Calculated properties

Mg$_{2}$CdCaSe$_{4}$ (Cm) by r2SCAN -> unit-cell volume (Z = 2) 464.9 Å³
MgZn$_{2}$Te$_{3}$ (P3m1) by SevenNet-0 (machine-learned potential) -> cell volume V 186.8 Å³, number of formula units Z 1
LiLaSi (P4/nmm) by optB86b-vdW -> unit-cell volume 133.6 Å³, number of atoms in the cell 6
Cd3Zn2SeTe4 (Cm) by PBEsol -> volume of the conventional unit cell 607.7 Å³, number of formula units Z 2, volume per atom 30.38 Å³
MoPd$_{3}$ (I4/mmm) by r2SCAN -> volume of the conventional unit cell 118.8 Å³, number of atoms in the cell 8
C15 LuRh$_{2}$ by SCAN -> unit cell volume (24 atoms) 400.8 Å³, volume per atom 16.70 Å³
Cs$_{3}$KW$_{2}$S$_{8}$ (Pbcn) by HSE06+D3 -> cell volume (56 atoms) 1732 Å³
Li$_{2}$BiNbO$_{6}$ (R$\bar{3}$) by LDA -> unit cell volume (hexagonal axes) 326.6 Å³, number of atoms in the cell 30
AgLi3Se2 (R-3m) by PBE -> cell volume V (hexagonal axes) 328.1 Å³, number of formula units Z 3
Nb$_{2}$BAs (P6$_{3}$/mmc) by PET-OMAD-S (machine-learned potential) -> volume of the unit cell 116.8 Å³, number of formula units Z 2, volume per atom 14.61 Å³
ZrNb$_{3}$N$_{4}$ (I4/mmm) by r2SCAN+SOC -> cell volume 176.7 Å³, number of formula units Z 2, volume per atom 11.05 Å³
Pb$_{2}$Se$_{3}$ (R$\bar{3}$m) by LDA -> volume of the conventional unit cell (hexagonal axes) 386.8 Å³, number of atoms in the cell 15, volume per atom 25.79 Å³
Be$_{3}$SiO$_{5}$ (P$\bar{1}$) by r2SCAN -> cell volume V 490.3 Å³, number of atoms in the cell 54
Ca$_{4}$Se$_{3}$ (R$\bar{3}$m) by r2SCAN+rVV10 -> conventional cell volume (hexagonal axes, 21 atoms) 600.6 Å³, volume per atom 28.60 Å³
Zn$_{3}$TeO$_{2}$ (Cmc2$_{1}$) by PBE -> unit cell volume (24 atoms) 396.8 Å³
MgMnCl$_{4}$ (P2/m) by rev-vdW-DF2 -> cell volume V 133.0 Å³, number of formula units Z 1